{"compound": "rhombohedral Ag4Ga2MgSr", "space_group": "No. 166", "method": "r2SCAN", "volume of the unit cell (hexagonal axes) [Å³]": 493.0, "number of formula units Z": 3}
{"compound": "orthorhombic Ca2Fe2O5Sr", "space_group": "No. 71", "method": "PBE+U", "volume of the conventional unit cell (Z = 2) [Å³]": 275.4}
{"compound": "monoclinic ordered Ta0.5Nb0.5", "space_group": "No. 11", "method": "vdW-DF", "conventional cell volume [Å³]": 74.79, "number of atoms in the cell": 4}
{"compound": "cubic Co3Fe", "space_group": "No. 221", "method": "PET-OMat-S (machine-learned potential)", "volume of the unit cell [Å³]": 44.25, "number of formula units Z": 1}
{"compound": "trigonal Ni3PdPt2", "space_group": "No. 156", "method": "EAM (force field)", "cell volume (Z = 1) [Å³]": 78.38}
{"compound": "Fe2GaO4", "space_group": "P4122", "method": "HSE06", "unit cell volume [Å³]": 294.8, "number of formula units Z": 4, "volume per atom [Å³]": 10.53}
{"compound": "hexagonal ordered V2Ga0.5Al0.5N", "space_group": "No. 187", "method": "HSE06", "conventional cell volume [Å³]": 90.84, "number of atoms in the cell": 8}
{"compound": "trigonal B2O8Si2Sr", "space_group": "No. 147", "method": "r2SCAN", "cell volume [Å³]": 148.6, "number of formula units Z": 1}
{"compound": "orthorhombic CdLaLiP2", "space_group": "No. 47", "method": "LDA", "conventional cell volume [Å³]": 93.20, "number of formula units Z": 1, "volume per atom [Å³]": 18.64}
{"compound": "orthorhombic MoN8Nb7", "space_group": "No. 47", "method": "PBEsol", "volume of the conventional unit cell [Å³]": 166.6, "number of formula units Z": 1, "volume per atom [Å³]": 10.41}
{"compound": "orthorhombic GaPb8Y", "space_group": "No. 65", "method": "r2SCAN", "volume of the conventional unit cell (20 atoms) [Å³]": 584.8}
{"compound": "CuRh2Se4", "space_group": "C2/m", "method": "r2SCAN", "unit cell volume [Å³]": 261.7, "number of atoms in the cell": 14}
{"compound": "trigonal O2SSm2", "space_group": "No. 164", "method": "PBEsol", "unit-cell volume [Å³]": 84.59, "number of formula units Z": 1, "volume per atom [Å³]": 16.92}
{"compound": "orthorhombic N3Sc2Ti", "space_group": "No. 63", "method": "SevenNet-0 (machine-learned potential)", "unit cell volume [Å³]": 259.2, "number of formula units Z": 4, "volume per atom [Å³]": 10.80}
{"compound": "AuCd-type MoPt", "method": "B3LYP", "unit cell volume [Å³]": 62.32, "number of atoms in the cell": 4}
{"compound": "tetragonal GeHf3", "space_group": "No. 86", "method": "r2SCAN", "volume of the conventional unit cell (Z = 8) [Å³]": 647.7}